Computed values

Task: estimate the r2SCAN+rVV10 result for YLaSbTe (R3m).
Answer: per-atom electron population of the occupied Sb(5p) states 3.8, occupied Sb 5p band center relative to the Fermi level -2.74 eV, per-atom electron population of the occupied Te(5s) states 1.6, occupied Te 5s band center relative to the Fermi level -12.40 eV, per-atom electron population of the occupied Te(5p) states 4.5 and occupied Te 5p band center relative to the Fermi level -4.12 eV

Task: estimate the r²SCAN result for Hf2TaMoC4 (P63/mmc).
Answer: net magnetization 0.0 Bohr magnetons per atom